{"formula": "ordered Ti0.5Hf0.5Si0.5Ge0.5", "sg": "#35", "xc": "DFT (PBEsol)", "density of states within about 0.2 eV of the Fermi energy [states/eV per atom]": 0.513, "average vF [10⁵ m/s]": 3.695, "direction-averaged ωp [eV]": 4.379, "ρ0λ averaged over transport directions [10⁻¹⁶ Ω m²]": 13.63}